First-principles data

[r2SCAN+rVV10] Cr2TiSe6 in C2/m: formation energy relative to the convex hull = 44 meV/atom, energy of cohesion = 4.03 eV/atom, DOS(EF) = 0.43 per eV per atom, unrenormalized Sommerfeld coefficient γ0 = 9.18 mJ/(mol K²), theoretical density = 5.39 g/cc
[r2SCAN] Pt12Y3Sb in P4/mmm: formation energy relative to the convex hull = 35 meV/atom, energy of cohesion = 6.03 eV/atom, DOS(EF) = 0.52 per eV per atom, unrenormalized Sommerfeld coefficient γ0 = 19.8 mJ/(mol K²), theoretical density = 16.63 g/cc, formation energy E_f calculated with spin–orbit coupling (SOC) = -0.796 eV/atom
[r2SCAN] La4RhPt3 in Pmm2: formation energy relative to the convex hull = 5 meV/atom, energy of cohesion = 5.93 eV/atom, DOS(EF) = 0.67 per eV per atom, unrenormalized Sommerfeld coefficient γ0 = 12.72 mJ/(mol K²), theoretical density = 10.38 g/cc, formation energy E_f calculated with spin–orbit coupling (SOC) = -1.122 eV/atom
[r2SCAN] Al3PtY in Pnma: formation energy relative to the convex hull = 62 meV/atom, energy of cohesion = 5.00 eV/atom, DOS(EF) = 0.35 per eV per atom, unrenormalized Sommerfeld coefficient γ0 = 4.15 mJ/(mol K²), theoretical density = 6.43 g/cc, formation energy E_f calculated with spin–orbit coupling (SOC) = -0.881 eV/atom
[r2SCAN] GaIrFeMn in F-43m: formation energy relative to the convex hull = 69 meV/atom, energy of cohesion = 4.75 eV/atom, DOS(EF) = 0.46 per eV per atom, unrenormalized Sommerfeld coefficient γ0 = 4.32 mJ/(mol K²), theoretical density = 11.66 g/cc, formation energy E_f calculated with spin–orbit coupling (SOC) = -0.280 eV/atom
[r2SCAN] PdNi3Ca2P4 in P-4m2: formation energy relative to the convex hull = 56 meV/atom, energy of cohesion = 4.45 eV/atom, DOS(EF) = 0.52 per eV per atom, unrenormalized Sommerfeld coefficient γ0 = 12.2 mJ/(mol K²), theoretical density = 5.40 g/cc
[r2SCAN] CuNiCoTi in F-43m: formation energy relative to the convex hull = 83 meV/atom, energy of cohesion = 4.70 eV/atom, DOS(EF) = 0.34 per eV per atom, unrenormalized Sommerfeld coefficient γ0 = 3.24 mJ/(mol K²), theoretical density = 7.97 g/cc
[r2SCAN] BaO4 in C2/c: formation energy relative to the convex hull = 58 meV/atom, energy of cohesion = 3.89 eV/atom, DOS(EF) = 0.40 per eV per atom, unrenormalized Sommerfeld coefficient γ0 = 4.75 mJ/(mol K²), theoretical density = 4.63 g/cc
[r2SCAN] TiZnSb in P4/nmm: formation energy relative to the convex hull = 0.0 meV/atom, energy of cohesion = 3.31 eV/atom, DOS(EF) = 0.40 per eV per atom, unrenormalized Sommerfeld coefficient γ0 = 2.82 mJ/(mol K²), theoretical density = 6.82 g/cc, formation energy E_f calculated with spin–orbit coupling (SOC) = -0.407 eV/atom
[r2SCAN] V2Ni3Rh3 in Pmmm: formation energy relative to the convex hull = 19 meV/atom, energy of cohesion = 5.26 eV/atom, DOS(EF) = 0.73 per eV per atom, unrenormalized Sommerfeld coefficient γ0 = 13.84 mJ/(mol K²), theoretical density = 9.91 g/cc
[r2SCAN] GaAu6Hf2 in C2/m: formation energy relative to the convex hull = 46 meV/atom, energy of cohesion = 4.44 eV/atom, DOS(EF) = 0.26 per eV per atom, unrenormalized Sommerfeld coefficient γ0 = 5.58 mJ/(mol K²), theoretical density = 16.47 g/cc, formation energy E_f calculated with spin–orbit coupling (SOC) = -0.452 eV/atom
[r2SCAN] Zn2CuNi9 in P4/mmm: formation energy relative to the convex hull = 33 meV/atom, energy of cohesion = 4.11 eV/atom, DOS(EF) = 0.69 per eV per atom, unrenormalized Sommerfeld coefficient γ0 = 19.6 mJ/(mol K²), theoretical density = 9.17 g/cc
[r2SCAN] Al6ZnPd2 in C2/m: formation energy relative to the convex hull = 100 meV/atom, energy of cohesion = 3.83 eV/atom, DOS(EF) = 0.26 per eV per atom, unrenormalized Sommerfeld coefficient γ0 = 5.58 mJ/(mol K²), theoretical density = 5.41 g/cc
[r2SCAN] CaPdGa2Ge in Imm2: formation energy relative to the convex hull = 33 meV/atom, energy of cohesion = 3.75 eV/atom, DOS(EF) = 0.29 per eV per atom, unrenormalized Sommerfeld coefficient γ0 = 3.45 mJ/(mol K²), theoretical density = 6.33 g/cc
[r2SCAN+rVV10] ZrSBr in Pmmn: formation energy relative to the convex hull = 0.0 meV/atom, energy of cohesion = 5.28 eV/atom, DOS(EF) = 0.36 per eV per atom, unrenormalized Sommerfeld coefficient γ0 = 2.58 mJ/(mol K²), theoretical density = 4.64 g/cc
[r2SCAN] SnIn2Ir3Y3 in Amm2: formation energy relative to the convex hull = 2 meV/atom, energy of cohesion = 5.48 eV/atom, DOS(EF) = 0.64 per eV per atom, unrenormalized Sommerfeld coefficient γ0 = 13.59 mJ/(mol K²), theoretical density = 10.37 g/cc, formation energy E_f calculated with spin–orbit coupling (SOC) = -0.823 eV/atom